DFT results

Fe2NdBaO5 in Pmma, #51
functional: PBE+U
cell volume: 251.5 Å³
number of formula units Z: 2
volume per atom: 13.97 Å³

double perovskite barium lutetium tantalate
functional: rSCAN
cell volume (Z = 4): 591.0 Å³

Sc2SiSe in Cmcm, #63
functional: r2SCAN meta-GGA
cell volume: 306.7 Å³
number of atoms in the cell: 16
volume per atom: 19.17 Å³

Heusler GaHfPd2
functional: MACE-MPA-0 (a learned potential that was trained on PBE), at its own relaxed structure and not DFT's
cell volume: 264.6 Å³
number of formula units Z: 4

bismuth niobate in P2_1, #4
functional: r2SCAN+D3
cell volume (12 atoms): 164.4 Å³

ScNaGeS4 in C2/m, #12
functional: r2SCAN+rVV10
cell volume (28 atoms): 651.6 Å³
volume per atom: 23.27 Å³

NiPdCo2P2 in P-62m, #189
functional: SevenNet-l3i5 (machine-learned potential)
cell volume (18 atoms): 214.1 Å³

Mg2MoO5 in Cmcm
functional: r2SCAN meta-GGA
cell volume: 377.7 Å³
number of formula units Z: 4
volume per atom: 11.80 Å³

AgGaSTe in Cc
functional: HSE06 hybrid DFT
cell volume (Z = 4): 415.2 Å³
volume per atom: 25.95 Å³

bismuth cobaltite in Pnma, #62
functional: r2SCAN+U
cell volume: 235.8 Å³
number of formula units Z: 4

Mg2CrMoO8 in Amm2
functional: SevenNet-l3i5 (machine-learned potential)
cell volume (Z = 2): 319.5 Å³

Y13C62 in P-1, #2
functional: DFT (PBEsol)
cell volume: 848.2 Å³
number of atoms in the cell: 75